At the r²SCAN+rVV10 level, tetragonal SiSe2 (space group P-4m2, tetragonal) shows a silicon 3p occupation number per atom of 2.3, a selenium 4p occupation number per atom of 4.4 and an occupied Se 4p band center relative to the valence band maximum of -3.16 eV.
According to r²SCAN, tetragonal HfNi9Ge2 (space group P4/mmm, tetragonal) has a germanium 4p occupation number per atom of 3.1 and a Ge 4p-band center vs. E_F (occupied states) of -4.92 eV.
According to r²SCAN, tetragonal Y2MgCBi (space group P4/mmm, tetragonal) has an yttrium 4d occupation number per atom of 2.1, a carbon 2p occupation number per atom of 3.7, a C 2p-band center vs. E_F (occupied states) of -2.81 eV, a bismuth 6s occupation number per atom of 1.6, a Bi 6s-band center vs. E_F (occupied states) of -11.93 eV and a bismuth 6p occupation number per atom of 3.9.
At the r²SCAN level, Y2CuIn8 (space group P4/mmm) shows an indium 5p occupation number per atom of 2.0 and an In 5p-band center vs. E_F (occupied states) of -3.34 eV.
At the r²SCAN level, MnPd3Sn (space group C2/c) shows a tin 5p occupation number per atom of 2.9 and a Sn 5p-band center vs. E_F (occupied states) of -3.94 eV.
According to r²SCAN, orthorhombic Y2PdSn6 (space group Cmmm, orthorhombic) has an yttrium 4d occupation number per atom of 2.2, an Y 4d-band center vs. E_F (occupied states) of -2.21 eV, a palladium 4d occupation number per atom of 9.3, a Pd 4d-band center vs. E_F (occupied states) of -3.79 eV, a tin 5s occupation number per atom of 1.4 and a Sn 5s-band center vs. E_F (occupied states) of -7.33 eV.
According to r²SCAN+rVV10, trigonal Rb3Bi2Cl9 (space group P321, trigonal) has a rubidium 4p occupation number per atom of 6.0, an occupied Rb 4p band center relative to the valence band maximum of -9.68 eV, a bismuth 6s occupation number per atom of 2.0, an occupied Bi 6s band center relative to the valence band maximum of -9.10 eV, a bismuth 6p occupation number per atom of 1.9 and a chlorine 3p occupation number per atom of 5.5.
At the r²SCAN level, orthorhombic La3Mg2Pd3In (space group Amm2, orthorhombic) shows an indium 5s occupation number per atom of 1.3, an In 5s-band center vs. E_F (occupied states) of -5.61 eV, an indium 5p occupation number per atom of 2.2 and an In 5p-band center vs. E_F (occupied states) of -2.11 eV.
At the r²SCAN+U level, FeSc2PuO8 (space group Cmmm) shows a plutonium 5f occupation number per atom of 4.7, an occupied Pu 5f band center relative to the valence band maximum of -2.25 eV, an oxygen 2p occupation number per atom of 4.7 and an occupied O 2p band center relative to the valence band maximum of -2.26 eV.
At the r²SCAN level, K2BrClF8 (space group Immm) shows a fluorine 2p occupation number per atom of 5.5 and an occupied F 2p band center relative to the valence band maximum of -3.11 eV.
According to r²SCAN, tetragonal MnPt9Al2 (space group P4/mmm, tetragonal) has a manganese 3d occupation number per atom of 5.5, a Mn 3d-band center vs. E_F (occupied states) of -2.87 eV, a platinum 5d occupation number per atom of 9.0, a Pt 5d-band center vs. E_F (occupied states) of -3.59 eV, an aluminum 3p occupation number per atom of 2.1 and an Al 3p-band center vs. E_F (occupied states) of -5.07 eV.
At the r²SCAN level, hexagonal CrMnGaC (space group P63mc, hexagonal) shows a chromium 3d occupation number per atom of 5.1, a Cr 3d-band center vs. E_F (occupied states) of -2.58 eV, a manganese 3d occupation number per atom of 5.6, a Mn 3d-band center vs. E_F (occupied states) of -3.05 eV, a gallium 4s occupation number per atom of 1.2 and a Ga 4s-band center vs. E_F (occupied states) of -6.68 eV.